Computed values

Ra3SrV2W2O12 (R-3) was studied in r2SCANh, where its maximum atomic magnetic moment μ_max equals 1.96 μB, its saturation magnetization equals 0.00 T and its E(lowest non-FM order) − E(FM) equals -98 meV per magnetic atom.